Calculated properties

compound, symmetry, system, theory, remark, result, expt.
B3 aluminum phosphide, -, -, LDA, -, mean electronic relative permittivity 8.323; long-wavelength refractive index (mean over directions) 2.885; birefringence (extraordinary less ordinary index) 0.000, "electronic permittivity = 7.4 (cubic), refractive index = 3.027"
Nb3VFe4Sb4, P-43m, -, PBEsol, doubtful, mean electronic relative permittivity 25.74; long-wavelength refractive index (mean over directions) 5.073, -
cubic KAg3Cl4, Pm-3m, -, PBEsol, -, mean electronic relative permittivity 4.603; long-wavelength refractive index (mean over directions) 2.146; birefringence (extraordinary less ordinary index) 0.000, -
SrTiO3, R3m, -, PBEsol, -, mean electronic relative permittivity 6.233; long-wavelength refractive index (mean over directions) 2.497; birefringence (extraordinary less ordinary index) -0.019, "SrTiO3 (Pm-3m): refractive index = 2.2907 (at 1400 nm); SrTiO3 (perovskite, Pm-3m): electronic permittivity = 5.2; SrTiO3 (phase not stated): size of the birefringence = 0.0024 (single crystal, fully 18O-substituted, approximate low-temperature maximum, under 1.40 kV/cm along [110], rotating analyzer)"
tetragonal hafnium oxide, -, -, PBEsol, -, mean electronic relative permittivity 5.134; long-wavelength refractive index (mean over directions) 2.266; birefringence (extraordinary less ordinary index) -0.105, "HfO2 (phase not stated): electronic permittivity = 4 (from refractive index squared), refractive index = 1.95 (infrared)"
cubic Ga3BP4, P-43m, -, PBEsol, doubtful, mean electronic relative permittivity 11.16; long-wavelength refractive index (mean over directions) 3.341, -
rhombohedral AgTaO3 (silver tantalate), R-3c, uniaxial strain ε = -1.5% along [0001], PBEsol, -, mean electronic relative permittivity 6.995; long-wavelength refractive index (mean over directions) 2.645, -
cubic ordered Cs0.25Rb0.75H, Pm-3m, -, PBEsol, -, mean electronic relative permittivity 3.045; long-wavelength refractive index (mean over directions) 1.745; birefringence (extraordinary less ordinary index) 0.000, -